Calculated properties

According to r²SCAN+DMFT at 600 K with a fixed double counting, Be1 Ti1 [Pm-3m] has a minimum of the magnetic-ion character at the VBM and at the CBM (DMFT, 0 if gapless or if the gap is set by a wide band) of 0.00 %. According to r2SCAN, Al1 Mg1 Sr3 [Cmcm] has an imaginary part of the interband dielectric function at 3 eV of 5.1 and an imaginary part of the interband dielectric function at 5 eV of 1.7. According to optB88-vdW, Ni2SnIn [P4/mmm] has a ΔE_f of -0.03 eV atom⁻¹. According to HSE06, B on Si's site next to interstitial Fe in diamond cubic Si [Fd-3m] has an ε(0/+) − E_v of 0.07 eV and an E_c − ε(0/+) of 1.08 eV.